First-principles data

Calculations on tetragonal Nb3Si2(111) on top of tetragonal NiF2(100) with r²SCAN+rVV10 yield a shortest distance across the interface of 2.11 Å and a potential step due to the interface dipole of -1.62 eV.
With r2SCAN meta-GGA, we obtain for the Hf-Au-Zn compound HfAuZn4 (space group #191) a formation enthalpy of -0.24 eV/atom.
With r2SCAN meta-GGA, we obtain for Ba2Pd(PO4)2 (space group #12) (temp. 600 K) a frequency below which phonons contribute 50% of κ_L in 100 nm grains of 53 cm^-1 and a frequency below which phonons contribute 90% of κ_L in 100 nm grains of 314 cm^-1.
Calculations on La2Rh3PtSi4 (lanthanum rhodium platinum silicide) (space group #115) with r2SCAN meta-GGA yield a spectral width of the hyperbolic regime of 0.00 eV and a ⟨ε_2^inter⟩ (800–2500 nm) of 38.
Calculations on the Ti-Zn-In-Ga compound TiZnInGa (space group #47) with r2SCAN meta-GGA yield a bulk resistivity times mean free path along the axis where the product is largest of 16.9 ×10⁻¹⁶ Ω m².
With r²SCAN+SOC, we obtain for hole-type charge carriers in Ge3Te2Se (space group #156) (remark: The undoped crystal's own electrons and holes change the coefficient by 10 μV/K or more up to 10¹⁸ per cm³ at 600 K and up to 10¹⁹ at 900 K, and the second set's often at heavier doping and lower temperature too. Those values, of which some even have their sign reversed, hang on the gap, and on giving electrons and holes the same relaxation time. r2SCAN usually makes a gap too narrow. HSE06 gives these bands a gap of 0.57 eV) a (PF/τ)_max (300 K) of 16 ×10¹⁰ W/(m K² s), a (PF/τ)_max (600 K) of 45 ×10¹⁰ W/(m K² s) and a (PF/τ)_max (900 K) of 78 ×10¹⁰ W/(m K² s).
Calculations on La2Zn2AsSbO2 (space group P4mm) (+0.8% biaxial strain in the (001) plane) with MACE-MPA-0 (machine-learned potential) yield a cell volume per atom of 20.4 Å3/atom.
Calculations on Zn2InSb2 (zinc indium antimonide) (space group #164) with r²SCAN+rVV10 yield a DOS at E_F with SOC of 0.31 per eV per atom.
Calculations on the Co-Cr-Ga compound Co2CrGa (space group #225) with r2SCAN meta-GGA yield an unscreened Drude plasma energy of 2.97 eV, a lowest plasmon excitation energy of 16.62 eV, an α_s (opaque sample) of 44 %, a light transmittance τ_v of a 10 nm layer of 13 % and a ⟨ε_2^inter⟩ (800–2500 nm) of 31.
Calculations on MgIrO4 (magnesium iridium oxide) (space group #30) with HSE06 hybrid DFT yield an electronic contribution to the dielectric constant of 11.7, a refractive index of 3.42, a linear birefringence of 1.151, a reflectance in the transparent region below the gap of 0.300 and an electronic part of the polarisability (α_el) of 11.9 Å³ per formula unit.
With Boltzmann equation in PET-MAD, on a structure that the potential relaxed and DFT didn't, we obtain for CdSbP (space group #92) (temperature: 300) a wave-like tunneling fraction of κ_L at room temperature from the Boltzmann transport equation with a machine learning potential of 2.16 %, a τ_4ph⁻¹/τ_tot⁻¹ for heat-carrying phonons at room temperature (machine-learned potential, Boltzmann equation) of 12.5 %, a phonon mean free path at which the normalized cumulative κ_L reaches 0.5 (BTE with an MLFF, T = 300 K) of 153.0 nm, an aa component of the lattice thermal conductivity tensor at room temperature (phonon Boltzmann equation, ML interatomic potential) of 5.05 W/(m K), a b-axis lattice thermal conductivity at room temperature (machine-learned interatomic potential, phonon BTE) of 5.05 W/(m K) and a lattice contribution to the c-axis thermal conductivity at room temperature from Boltzmann transport theory with a machine learning potential (MLP) of 4.00 W/(m K).
With r2SCAN meta-GGA, we obtain for BaScOsO6 (barium scandium osmium oxide) (space group #149) an electronic density of states at the Fermi level N(E_F) of 0.34 per eV per atom.
With r²SCAN+rVV10, we obtain for W2OF8 (space group #12) a cell volume per atom of 15.1 Å3/atom.
Calculations on the Rh-Pt-Ag compound Rh2Pt8Ag (space group #12) with r2SCAN meta-GGA yield a total magnetic moment per atom of 0.38 μB/atom.
With r²SCAN+rVV10, we obtain for C16H16I2O14Zn2 (space group #5) a G of 10.1 GPa, an E-modulus of 25.9 GPa, a Poisson's ratio σ of 0.28, a ρ_calc of 2.37 g/cc, a B of 17.5 GPa and an A^U of 2.2.
With r2SCAN meta-GGA, we obtain for CaAlGeF (space group #129) an electron effective mass in the ab plane of 0.19 m₀ and an electron effective mass along c of 4.0 m₀.
With r²SCAN+U+rVV10, we obtain for vivianite-type Co3(PO4)2·8H2O an E_above_hull of 0.0 meV/atom and a ρ_calc of 2.91 g/cc. Measurements on it find a density of 2.77 g/cm³ (powder, 298 K).
Calculations on Cs2TlAg3Cl6 (space group P4/mmm) with HSE06 hybrid DFT yield a computed minimum direct energy gap of 3.25 eV, a computed electronic band gap E_g with SOC included of 1.98 eV and a computed minimum direct band gap with spin-orbit coupling of 3.24 eV.
Calculations on the V-Mn compound V3Mn (space group #166) with r2SCAN meta-GGA yield a maximum integrated spin magnetization within an atomic sphere of 2.24 μ_B.
With r²SCAN+U+rVV10, we obtain for CsTl2WBr8 (space group P2/m) a first-neighbor distance r(W–Br) of 2.51 Å, a first-neighbor distance r(Tl–Br) of 3.02 Å and a first-neighbor distance r(Cs–Br) of 3.61 Å.
With r2SCAN meta-GGA, we obtain for the Hf-Co-Bi compound Hf6CoBi2 (space group #189) a dimensionless electron–phonon coupling (EPC) strength λ of 0.56, a percentage of the electron-phonon coupling constant λ from the three lowest branches of 46 %, a superconducting T_c of 1.1 K, an anisotropic T_c of 1.2 K, a Tc (McMillan) of 1.3 K and a superconducting transition temperature from the Allen–Dynes formula of 1.3 K.
Calculations on C18H10Br2N2O4 (space group #14) with r²SCAN+rVV10 shifted to the HSE06 gap yield a computed energy difference ΔE (absorption onset minus band gap) of 0.14 eV, a direct absorption edge (α = 10 μm⁻¹) of 2.69 eV, a direct absorption coefficient at 589 nm of 1.2 per μm and an ideal PCE at 0.5 μm absorber thickness (direct transitions only) of 17.5 %.
With r2SCAN meta-GGA, we obtain for MgIn2TiO6 (magnesium indium titanium oxide) (space group #146) (temp. 600 K) a median mean free path of heat-carrying phonons of 33 nm, a median v_g of heat-carrying phonons of 3.5 km/s and a median phonon scattering time for heat-carrying modes of 7.4 ps.
Calculations on BeZn2CdTe4 (space group P-42m) with evGW@r²SCAN yield a computed E_g of 2.68 eV.
With r²SCAN+rVV10 with HSE06 band edges, we obtain for a WSeS/MoS2 heterobilayer (remark: this method failed a lab check: barrier for holes) a VBM of MoS2 relative to WSeS of -0.330 eV.
Calculations on Hg4SSe3 (space group #215) with DFT (PBEsol) yield a lowest zone-centre optic mode frequency (negative when imaginary) of 19.05 cm^-1.
With r²SCAN+rVV10, we obtain for YInSe3 (yttrium indium selenide) (space group #156) a first-neighbor distance r(In–Se) of 2.54 Å and a first-neighbor distance r(Y–Se) of 2.78 Å.
With r2SCAN meta-GGA, we obtain for Sc4C2BiP (space group P-6m2) a cell volume per atom of 17.4 Å3/atom.
Calculations on the Pt-Cu-Ag compound Pt5CuAg2 (space group #139) with r2SCAN meta-GGA yield a G of 56.8 GPa, an E-modulus of 156 GPa, a Poisson's ratio σ of 0.37, a ρ_calc of 17 g/cc, a B of 198 GPa and an A^U of 0.63.
Calculations on LaRhIrO6 (lanthanum rhodium iridium oxide) (space group #163) (temp. 600 K) with r2SCAN meta-GGA yield a cubic-to-harmonic force ratio in percent at classical thermal displacements of 22, a 100 × τ_4ph⁻¹/τ_total⁻¹ for heat-carrying modes of 10 and a percent of lattice heat conduction due to interband phonon tunneling of 14.
With r2SCAN meta-GGA, we obtain for the Mn-Zn-Ga compound Mn2Zn6Ga (space group #69) an elastic constant C44 of 54.4 GPa, an elastic constant C55 of 64.1 GPa and an elastic constant C66 of 53.1 GPa.
Calculations on wurtz-stannite Cu2MgSiS4(010) on top of rhombohedral Ca2PI(0001) with r²SCAN+rVV10 yield a W_sep of 0.18 J m⁻², a shortest distance across the interface of 3.41 Å and a potential step due to the interface dipole of 0.36 eV.